We ran r2SCAN+rVV10 on trigonal Ti<sub>2</sub>Nb<sub>4</sub>Cd<sub>4</sub>Al<sub>2</sub>C<sub>3</sub> [P-3m1] and found that its cell volume V is 234.9 Å³ and its number of formula units Z is 1.
We ran SOGGA on orthorhombic CdHg<sub>4</sub>SeTe<sub>4</sub> [Imm2] and found that its cell volume V (20 atoms) is 658.7 Å³.
We ran r2SCAN on C14 Laves phase NbFe2 [P63/mmc] and found that its cell volume V (Z = 4) is 164.6 Å³.
When HgAsAlSeTe3 [P1] is calculated with r2SCAN, the cell volume V (Z = 1) is 226.6 Å³ and the volume per atom is 32.37 Å³.
We ran HSE06 on hexagonal cesium trichlorovanadate(II) [P6<sub>3</sub>/mmc] (remark: not the ground state) and found that its cell volume V is 293.8 Å³, its number of atoms in the cell is 10 and its volume per atom is 29.38 Å³.
We ran HSE06 on Sr3ZnTa2O9 [P-3m1] and found that its cell volume V is 195.0 Å³ and its number of atoms in the cell is 15.
We ran MACE-MPA-0 (machine-learned potential) on hexagonal Mn<sub>2</sub>Fe<sub>5</sub>Co [P-6m2] and found that its cell volume V is 84.88 Å³ and its number of atoms in the cell is 8.
When rhombohedral NaLiSn<sub>2</sub>Cl<sub>6</sub> [R3] is calculated with PBEsol, the cell volume V (hexagonal axes) is 784.3 Å³ and the number of formula units Z is 3.
When BaSr2BiF4 [P4mm] is calculated with r2SCAN, the cell volume V (8 atoms) is 177.4 Å³.
We ran r2SCAN on hexagonal FeGa<sub>2</sub>Al<sub>6</sub> [P-62m] and found that its cell volume V is 138.9 Å³ and its number of formula units Z is 1.
When rhombohedral HgInSbSe [R3m] is calculated with SevenNet-l3i5 (machine-learned potential), the cell volume V (hexagonal axes, Z = 3) is 407.8 Å³ and the volume per atom is 33.98 Å³.
When trigonal ordered GaTe<sub>0.5</sub>Se<sub>0.5</sub> [P-3m1] is calculated with PET-OMAD-S+D3(BJ) (machine-learned potential), the cell volume V (16 atoms) is 406.8 Å³.
When cisplatin (dichlorodiammineplatinum(II)) is calculated with r2SCAN+rVV10, the cell volume V (Z = 2) is 248.2 Å³.
We ran SCAN on CsCl-type rhodium aluminide and found that its cell volume V (Z = 1) is 25.89 Å³ and its volume per atom is 12.95 Å³.
When orthorhombic YPtSi [Pnma] is calculated with PBEsol, the cell volume V (12 atoms) is 218.2 Å³.
When PbFCl-type bismuthyl bromide is calculated with RPBE (remark: it relaxed far from the starting structure), the cell volume V (6 atoms) is 165.8 Å³.
We ran r2SCAN on Ca3IrCu2 [Pnma] and found that its cell volume V is 573.1 Å³ and its number of atoms in the cell is 24.
When tetragonal KAuTe<sub>2</sub> [P4/mbm] is calculated with PBEsol, the cell volume V is 260.6 Å³ and the number of atoms in the cell is 8.
When Mg2TiSiO6 [R3] is calculated with r2SCAN, the cell volume V (hexagonal axes) is 283.5 Å³ and the number of formula units Z is 3.
When cubic ordered GaAs<sub>0.75</sub>P<sub>0.25</sub> [P-43m] is calculated with r2SCAN+rVV10, the cell volume V is 174.9 Å³ and the number of atoms in the cell is 8.
When trigonal Nb<sub>3</sub>SnS<sub>8</sub> [P-3m1] is calculated with optPBE-vdW, the cell volume V (Z = 1) is 263.5 Å³.
We ran r2SCAN+rVV10 on orthorhombic CsCuAl<sub>2</sub>Te<sub>4</sub> [Ima2] and found that its cell volume V is 1179 Å³, its number of formula units Z is 4 and its volume per atom is 36.84 Å³.
When hexagonal TiNbAl [P6<sub>3</sub>/mmc] is calculated with PET-MAD-S 1.6 (machine-learned potential), the cell volume V is 100.7 Å³ and the number of formula units Z is 2.
We ran PBEsol on Sc3GaO6 [Ia-3] and found that its cell volume V is 904.8 Å³ and its number of atoms in the cell is 80.